DFT results

Ba3SiS4O (space group R3m) was studied in PBEsol, where its formation enthalpy equals -1.97 eV atom⁻¹.
Within TM, LaIrGeN (space group P4/nmm) is found to have a formation enthalpy of -0.97 eV atom⁻¹.
Within r²SCAN+rVV10 shifted to the HSE06 gap, BeSO4·4H2O (space group I-4c2) is found to have a static refractive index n(0) of 1.47, an ε_∞ of 2.15, an index of refraction n for 589 nm light of 1.47, a birefringence in the long-wavelength limit of 0.041, a double refraction for 589 nm light of 0.042 and a ν_d of 91. When it is measured, the refractive index is 1.472 (tetragonal, single value listed).
tetragonal CaTiO3 perovskite was studied in revTPSS (remark: doubtful: it includes the strain energy of another functional's geometry), where its energy relative to the Pnma phase equals 16.07 meV per atom.